Computed values

HfTa2C3 (space group Immm), (010) surface, slab: large by the study of adsorption in BEEF-vdW (on RPBE's structures) => BEEF-vdW ensemble uncertainty in the O adsorption energy 0.43 eV